We ran HSE on Pd3InO6 [Cmmm, No. 65] and found that its calculated band gap is 0.0 eV.

We ran r2SCAN+D3(BJ) on Zr2Ti2TeSSe6 [Pm] (2 + 2 superlattice) and found that its calculated band gap is 0.0 eV.

We ran r²SCAN on TiRh4Zn3 [I4/mmm, No. 139] and found that its calculated band gap is 0.0 eV.

We ran HSE on CsRbTiO3 [C2/c, No. 15] and found that its calculated band gap is 5.4 eV.

We ran HSE on ordered Pt3Sn0.5Ge0.5 [P4/mmm, No. 123] and found that its calculated band gap is 0.0 eV.

We ran TM on La2Mn2CSi2 [C2/m, No. 12] and found that its calculated band gap is 0.0 eV.

We ran r2SCANh on ZnAl31As31Po [R3m, No. 160] and found that its calculated band gap is 2.1 eV.

When MgInGaTe4 [I-4, No. 82] is calculated with HSE, the calculated band gap is 1.4 eV.

When ScIn2AlN4 [R3m] (+1% biaxial strain in the (0001) plane) is calculated with HSE, the calculated band gap is 2.7 eV.

We ran HSE on ordered K0.5Li0.5NpCl4 [P-1, No. 2] and found that its calculated band gap is 3.3 eV.

When Ba2FeRuO6 [Fm-3m, No. 225] is calculated with r2SCAN+U, the calculated band gap is 1.1 eV.

When Li2MnRh3O8 [R-3m, No. 166] is calculated with r2SCAN+U, the calculated band gap is 0.0 eV.

When La2Tl2SSe3 [P3m1] (on the lattice of Y2Tl2SSe3) is calculated with HSE, the calculated band gap is 1.8 eV.

We ran r²SCAN on MgCN2 [R-3m, No. 166] (-0.5% (11-20) biaxial strain) and found that its calculated band gap is 4.3 eV.

When KLiS [P4/nmm, No. 129] is calculated with PBEsol+SOC, the calculated band gap is 3.0 eV.

We ran HSE on CaMnIrGe2 [I-4m2, No. 119] and found that its calculated band gap is 0.0 eV.

When MnRhAs6 [C2/m, No. 12] is calculated with HSE, the calculated band gap is 0.0 eV.

We ran TASK on Sr2CaNP [Imma, No. 74] and found that its calculated band gap is 1.8 eV.

When SiTe2 [I-42d, No. 122] is calculated with HSE, the calculated band gap is 1.6 eV.

When ZnAlAsSe [P3m1, No. 156] is calculated with DD-r2SCANH with spin-orbit coupling, the calculated band gap is 2.6 eV.

When Sr3LaMn4O12 [Im-3m, No. 229] is calculated with r2SCAN+U, the calculated band gap is 0.0 eV.

We ran GW (G0W0 from r2SCAN) on CaAl2Te4 [Cccm, No. 66] and found that its calculated band gap is 2.5 eV.

When ordered Cd0.25Hg0.25Zn0.5S [Cm, No. 8] (under 2 GPa) is calculated with HSE, the calculated band gap is 2.1 eV.

When MnTeO2 [R-3m] is calculated with HSE, the calculated band gap is 0.0 eV.